Zr5Te8 [C2/m]
functional: r2SCAN+rVV10
unit cell volume (26 atoms): 756.1 Å³
volume per atom: 29.08 Å³

In₅P₂AsSb₂ [I4̄m2, no. 119]
functional: r2SCAN+SOC
unit cell volume: 597.0 Å³
number of atoms in the cell: 20

HfSi₅C₅Sn [P3m1, no. 156]
functional: DFT (PBEsol)
unit cell volume (Z = 1): 154.7 Å³

K2CaI4 [C2/m]
functional: r2SCAN meta-GGA
unit cell volume: 594.4 Å³
number of atoms in the cell: 14
volume per atom: 42.45 Å³

Sr₂Zr₃O₈ [C2/m, no. 12]
functional: MACE-MPA-0+D3(BJ) (machine-learned potential)
unit cell volume: 405.3 Å³
number of formula units Z: 2

HfIrAg [Cmcm, no. 63]
functional: OFR2
unit cell volume (12 atoms): 207.1 Å³

Pb₅Se₃Te₂ [Immm, no. 71]
functional: DFT (PBEsol)
unit cell volume: 608.2 Å³
number of formula units Z: 2

Na₂NiTiO₄ [P2/m, no. 10]
functional: DFT (PBE)
unit cell volume (Z = 1): 85.80 Å³